{"compound": "SnHg3Se4", "space_group": "I-42m", "system": "+1% uniaxial strain along [100]", "method": "HSE06", "volume per atom [Å^3/atom]": 31.7}
{"compound": "AcNaO₂", "space_group": "#141", "method": "HSE06", "calculated energy gap [eV]": 3.57}